r2SCAN+rVV10 gives As2Se3 (space group P-1) a C44 of 6.6 GPa, a C55 of 1.5 GPa, a C66 of 14.5 GPa, a C14 of 0.1 GPa, a C15 of -2.0 GPa and a C16 of -1.0 GPa.
r2SCAN+rVV10 gives C17H12Cl2N2O2Pb (space group P-1, triclinic) a C24 of 1.5 GPa, a C25 of 1.4 GPa, a C26 of 1.8 GPa, a C34 of 0.5 GPa, a C35 of 0.5 GPa and a C36 of 0.0 GPa.